DFT results

Compound & Symmetry & Functional & Lowest optical phonon frequency at Γ (imaginary shown as negative) [1/cm] \\
\hline
tetragonal SrIrGe3 & I4mm & HSE06 & 98.38 \\